Calculated properties

Q: What does PET-OMAD-S (machine-learned potential) give for ordered In0.5Al0.5N in R-3m?
A: The entropy (298.15 K) is 34.88 J/(mol K).

Task: estimate the PBEsol result for O3-NaTiO2.
Answer: entropy (298.15 K) 79.28 J/(mol K)

Q: What does PET-OMat, harmonic (on a structure that the potential relaxed and DFT didn't) give for KBe4AsSe3 in Amm2?
A: The MLIP ratio of the top to the bottom of the first phonon gap (1 if gapless) is 1.59, the ZPE (MLIP) is 49.4 meV/atom, the S_vib (298 K, MLIP) is 247.5 J/(mol K) and the constant-volume heat capacity CV at 298 K (MLIP, harmonic approximation) is 189.9 J/(mol K).

Task: estimate the PBEsol, harmonic result for LaPt2CdIn in I-4m2 (element: La).
Answer: PBEsol first phonon gap edge ratio (upper/lower, 1 if gapless) 1, PBEsol zero-point energy 18.3 meV/atom, harmonic lattice entropy at 298 K from PBEsol phonons 233.0 J/(mol K), average La vibrational frequency (PBEsol) 81 1/cm, mean force constant of La (PBEsol) 57 N/m and single-axis r.m.s. vibration amplitude of lanthanum at 0 K calculated with the PBEsol functional 0.0401 Å